Simulation summary

When C₆H₈N₂O₂S in #2 is calculated with r2SCAN+rVV10, the volume of the conventional unit cell (Z = 2) is 360.2 Å³. When Rb2PbTe2 in Pnma is calculated with r2SCAN+rVV10, the volume of the conventional unit cell is 870.6 Å³, the number of atoms in the cell is 20 and the volume per atom is 43.53 Å³. We ran r2SCAN on Fe₂Co₃Sb in #164 and found that its volume of the conventional unit cell (Z = 1) is 77.10 Å³. We ran PBEsol on CuAgCdSiSe2Te2 in P1 and found that its volume of the conventional unit cell is 207.5 Å³ and its number of formula units Z is 1. When CsCl-type ScRh is calculated with MACE-MPA-0 (a learned potential that was trained on PBE), at its own relaxed structure and not DFT's, the volume of the conventional unit cell (2 atoms) is 33.54 Å³. We ran PBE+D3 on skutterudite CoAs₃ and found that its volume of the conventional unit cell (Z = 8) is 545.3 Å³. We ran r2SCAN on CdHg₂STe₂ in #156 and found that its volume of the conventional unit cell is 193.2 Å³ and its number of formula units Z is 1. We ran SevenNet-l3i5 (machine-learned potential) on GeSi5C5Sn in P3m1 and found that its volume of the conventional unit cell is 153.4 Å³, its number of atoms in the cell is 12 and its volume per atom is 12.79 Å³. When MgTiCu in P4/nmm is calculated with r2SCAN, the volume of the conventional unit cell is 97.92 Å³ and the number of formula units Z is 2. When InGa2Te2 in R3m is calculated with r2SCAN, the volume of the conventional unit cell (hexagonal axes) is 402.0 Å³ and the number of atoms in the cell is 15. When YSc2Ag in P4mm is calculated with r2SCAN, the volume of the conventional unit cell (4 atoms) is 98.64 Å³ and the volume per atom is 24.66 Å³. When Sr₂InAlO₅ in #62 is calculated with r2SCAN, the volume of the conventional unit cell is 510.1 Å³ and the number of formula units Z is 4. When ScZrNi4Al2 in P-6m2 is calculated with PET-OMat-S (machine-learned potential), the volume of the conventional unit cell is 116.8 Å³ and the number of atoms in the cell is 8. We ran r2SCAN on MgCd(SCN)₄ in #7 and found that its volume of the conventional unit cell (28 atoms) is 652.1 Å³. We ran r2SCAN on SrCaFeGeO₆ in #119 and found that its volume of the conventional unit cell is 220.9 Å³ and its number of formula units Z is 2. When MgTiO₃ in #140 is calculated with PBE, the volume of the conventional unit cell is 211.9 Å³, the number of formula units Z is 4 and the volume per atom is 10.60 Å³.